First-principles data

HSE06 run on amorphous TeO2, S on O's site (remark: this method missed its lab check; a learned potential made the glass; only 2 of 6 sites gave a value) finished: σ of the vertical level E − EV over sites, q = +1 → +2 = 0.12 eV
HSE06 run on a-ZrO2, H_O center (remark: this method missed its lab check; a learned potential made the glass) finished: σ of the vertical level E − EV over sites, q = 0 → +1 = 0.16 eV
HSE06 run on amorphous Hf2Si2O5N2, Zn on Si's site (remark: this method missed its lab check in oxides; a learned potential made the glass; only 3 of 6 sites gave a value) finished: σ of the vertical level E − EV over sites, q = -2 → -1 = 0.08 eV
HSE06 run on a-SrTiO3, H_i center (remark: this method missed its lab check; a learned potential made the glass; only 3 of 6 sites gave a value) finished: σ of the vertical level E − EV over sites, q = 0 → +1 = 0.25 eV
HSE06 run on a-Y2O3, electrons trapped by the film itself (remark: this method missed its lab check; a learned potential made the glass; often inside a band) finished: σ of the vertical level E − EV over sites, q = -1 → -2 = 0.14 eV
HSE06 run on a-Al3NO3, Au_Al center (remark: this method missed its lab check in oxides; a learned potential made the glass; only 3 of 6 sites gave a value) finished: σ of the vertical level E − EV over sites, q = +1 → 0 = 0.25 eV
HSE06 run on a-InGaZnO4, Ru_i center (remark: this method missed its lab check; a learned potential made the glass) finished: σ of the vertical level E − EV over sites, q = +2 → +3 = 0.23 eV, σ of the vertical level E − EV over sites, q = +1 → +2 = 0.49 eV
HSE06 run on a-Al2HfO5, Al_i center (remark: this method missed its lab check; a learned potential made the glass) finished: σ of the vertical level E − EV over sites, q = +2 → +3 = 0.31 eV, σ of the vertical level E − EV over sites, q = +1 → +2 = 0.69 eV
HSE06 run on a-Al2O3, Tl_Al center (remark: this method missed its lab check; a learned potential made the glass) finished: σ of the vertical level E − EV over sites, q = 0 → -1 = 0.42 eV, σ of the vertical level E − EV over sites, q = -1 → 0 = 0.32 eV, σ of the vertical level E − EV over sites, q = -1 → -2 = 0.38 eV, σ of the vertical level E − EV over sites, q = -2 → -1 = 0.43 eV
HSE06 run on amorphous Si2N2O, P on O's site (remark: this method missed its lab check in oxides; a learned potential made the glass; often inside a band) finished: σ of the vertical level E − EV over sites, q = 0 → +1 = 0.37 eV
HSE06 run on a-Nb2O5, Cu_i center (remark: this method missed its lab check; a learned potential made the glass; often inside a band) finished: σ of the vertical level E − EV over sites, q = +2 → +3 = 0.08 eV
HSE06 run on a-Si4N2O5, F_O center (remark: this method missed its lab check in oxides; a learned potential made the glass; HSE06 spreads holes too much in silica; only 3 of 6 sites gave a value) finished: σ of the vertical level E − EV over sites, q = 0 → +1 = 0.21 eV
HSE06 run on a-La2Hf2O7, electrons trapped by the film itself (remark: this method missed its lab check; a learned potential made the glass) finished: σ of the vertical level E − EV over sites, q = -1 → 0 = 0.20 eV, σ of the vertical level E − EV over sites, q = -2 → -1 = 0.24 eV
HSE06 run on a-SiN1.333, Ce_Si center (remark: this method missed its lab check in oxides; a learned potential made the glass) finished: σ of the vertical level E − EV over sites, q = 0 → -1 = 0.46 eV, σ of the vertical level E − EV over sites, q = -1 → 0 = 0.75 eV
HSE06 run on a-Zr2Al2O7, Mn_Zr center (remark: this method missed its lab check; a learned potential made the glass; often inside a band) finished: σ of the vertical level E − EV over sites, q = -1 → 0 = 0.41 eV
HSE06 run on a-Ta2O5, Pt_Ta center (remark: this method missed its lab check; a learned potential made the glass; often inside a band) finished: σ of the vertical level E − EV over sites, q = -1 → -2 = 0.25 eV